Calculated properties

| Crystal | Space group | Method | Result |
|---|---|---|---|
| ZrMoO5 | C2/c | r²SCAN + SOC | SOC-induced valence-band spin splitting 0.00 meV; k-linear spin-splitting coefficient of the valence band 0.00 eV Å; SOC-induced conduction-band spin splitting 0.00 meV; conduction-band spin-splitting coefficient α 0.00 eV Å |
| Mo3Zn | Pm-3n | hybrid DFT (HSE06) | bulk modulus B_0 246 GPa |
| film of orthorhombic IrSi(010) on hexagonal Ba4Ta2O9(10-10), coincidence cell 2 | - | r²SCAN+rVV10 | shortest film–substrate distance 1.68 Å; interface dipole potential 3.21 eV |
| HgZrTeO6 | P-31c | hybrid DFT (HSE06) | computed E_g 2.89 eV |